* orthorhombic VCl2 (vanadium(II) chloride) (space group Pnnm): r2SCAN+rVV10 cell volume (Z = 6) 369.4 Å³
* monoclinic YNaO2 (space group C2/m): r2SCAN+D3(BJ)-ATM conventional cell volume 109.1 Å³, number of atoms in the cell 8
* periclase (magnesium oxide): AM05 cell volume (8 atoms) 74.84 Å³
* L12 scandium trialuminide: DFT (PBE) unit cell volume (4 atoms) 69.19 Å³
* cubic SnZrO3 (space group Pm-3m): DFT (PBE) cell volume (Z = 1) 73.32 Å³, volume per atom 14.66 Å³
* triclinic Ba8W8C15 (space group P1): r2SCAN+rVV10 unit cell volume 624.0 Å³, number of formula units Z 1, volume per atom 20.13 Å³
* hexagonal Zn2Al2O5 (space group P6_3/mmc): rigid-ion Morse (force field) unit cell volume 180.9 Å³, number of formula units Z 2
* monoclinic Tl5InCl6 (space group C2/m): r2SCAN+rVV10 unit cell volume (24 atoms) 770.4 Å³
* monoclinic AlIn3SbAs3 (space group Pm): rMS-RPBEl volume of the conventional unit cell 232.6 Å³, number of formula units Z 1
* CuScS2 (space group I-42d): DFT (PBE) unit-cell volume 340.5 Å³, number of formula units Z 4
* tetragonal TiNb3W2Al2 (space group I4mm): DFT (PBEsol) cell volume (16 atoms) 261.7 Å³
* YSn2 (space group Fddd): PET-OMAD-S (machine-learned potential) unit cell volume (Z = 8) 660.8 Å³